Crystal, Space group, Case, Functional, Result
Na2USnCl8, P2/m, -, r²SCAN+U, energy above hull 39 meV/atom; density 3.23 g/cm³
GaBAs2, R3m, at 5 GPa, PBEsol on HSE06 bands + SOC, electron mobility at 300 K (mean over directions) 374.9 cm²/(V s); electron mobility at 300 K (in the basal plane) 361.2 cm²/(V s); electron mobility at 300 K (along c) 402.2 cm²/(V s); hole mobility at 300 K (mean over directions) 1260 cm²/(V s); hole mobility at 300 K (in the basal plane) 1614 cm²/(V s); hole mobility at 300 K (along c) 550.8 cm²/(V s)
V6SiC3, P21/m, -, r2SCAN, unscreened plasma energy of free electrons 2.64 eV; least unscreened plasma energy over polarisations 2.24 eV; lowest plasmon 22.44 eV; plasmonic quality −ε1/ε2 at 633 nm 0.01; sunlight absorbed by an opaque piece 42 %; daylight through a 10 nm film 21 %
In4GaP5, I-4, -4.5% uniaxial strain along [100], PBEsol, lowest optical phonon at the zone centre (negative if imaginary) 75.29 cm⁻¹